At the BEEF-vdW level, Ba<sub>3</sub>Mn<sub>2</sub>S<sub>6</sub> (I4/mmm, #139) (spins alternating (100) planes) (remark: doubtful: it includes the strain energy of another functional's geometry) shows an energy difference ΔE with respect to the ferromagnetically initialised state of 35.09 meV per Mn atom.